Formula	Space group	Method	Result
Rb5BiO4F2	Amm2	r²SCAN+rVV10	electric field gradient Vzz at Bi -3.37 ×10²¹ V/m²; EFG asymmetry parameter η at the Bi site 0.40; absolute value of eQV_zz/h at the bismuth nucleus 34.4 MHz; highest nuclear quadrupole resonance frequency of bismuth 5.65 MHz; electric field gradient Vzz at F 1.04 ×10²¹ V/m²; EFG asymmetry parameter η at the F site 0.90
LaTaON2	P21/c	r²SCAN	electric field gradient Vzz at La -12.0 ×10²¹ V/m²; EFG asymmetry parameter η at the La site 0.11; absolute value of eQV_zz/h at the lanthanum nucleus 60.0 MHz; highest nuclear quadrupole resonance frequency of lanthanum 12.8 MHz; electric field gradient Vzz at Ta -17.5 ×10²¹ V/m²; EFG asymmetry parameter η at the Ta site 0.05